Simulation summary

Task: estimate the r²SCAN+U result for monoclinic AgCu2F6 [P2_1/c, no. 14].
Answer: cell volume 226.1 Å³ and number of formula units Z 2

Task: estimate the r2SCAN result for tetragonal FeSn4 [P4/mmm, no. 123].
Answer: cell volume V (Z = 1) 120.9 Å³

Q: What does PBEsol give for AgCu2AsS4 [Pmn21]?
A: The unit cell volume is 303.0 Å³ and the number of formula units Z is 2.

Task: estimate the PBE result for rock salt calcium sulfide [Fm-3m, no. 225].
Answer: volume of the conventional unit cell 188.3 Å³ and number of atoms in the cell 8